Simulation summary

FeRu2Ta3 (P4/mmm)
functional: r²SCAN
formation energy: -0.29 eV per atom

AgBaSScSe2 (Cmcm)
functional: HSE06 + spin-orbit coupling
intrinsic Seebeck coefficient along the a axis at 900 K: -217 μV K⁻¹
c-axis Seebeck coefficient α_c (undoped, T = 900 K): 360 μV K⁻¹

BiCl3 (Pmmn)
functional: HSE06+D3
energy at which optical absorption first reaches 10 per micrometre: 4.709 eV
reflectance (589 nm): 12.41 %
real part of the complex refractive index at 589 nm: 2.088
extinction coefficient k at 589 nm: 0.000
real part of the complex refractive index at 193 nm: 2.429
extinction coefficient k at 193 nm: 1.882

CaPt4Sb2 (P42/mnm)
functional: r²SCAN
density of electronic states at ε_F: 0.42 per eV per atom

RbSmMo2O8 (Pbcn), Rb on Sm's site, in the growth that favours it most
functional: r2SCAN with HSE06 band edges
remark: further charges may be stable
energy of defect formation with the Fermi level at the gap centre: 2.66 eV

ClHoO3Te (100) surface (Pnma)
functional: r2SCAN+rVV10
surface energy per unit area: 0.82 J m-2

IrMg6PtSr2 (Fm-3m)
functional: r²SCAN
V_zz(Pt): 0.00 ×10²¹ V/m²

AgTaO3 (R-3c)
functional: r²SCAN
electron DOS mass m_de: 1.8 mₑ
effective conduction band density of states (300 K): 5.9e+19 per cm³
ΔE to next CB: 1.14 eV
hole effective mass: 2.6 mₑ
effective hole mass for density of states calculations: 8.0 mₑ
effective density of states in the valence band at 300 K: 5.7e+20 per cm³

Fe2CoGa (P4/mmm)
functional: r²SCAN
saturation magnetic polarisation J_s: 1.67 T
spin polarisation P(E_F): -14 %
measured: Fe2CoGa (L2_1, Fm-3m): saturation moment per atom 1.27 μB

Ba12F19H5 (111) surface (P-42m)
functional: r²SCAN
surface energy per unit area: 0.43 J m-2

Co3Fe5 (Im-3m)
functional: r²SCAN
imaginary dielectric function ε_2 (interband only) at 3 eV: 18
imaginary dielectric function ε_2 (interband only) at 5 eV: 5.4

skutterudite Co2Ge3S3 (R-3), interstitial H, in the growth that favours it most
functional: r2SCAN with HSE06 band edges
energy of defect formation with the Fermi level at the gap centre: 1.01 eV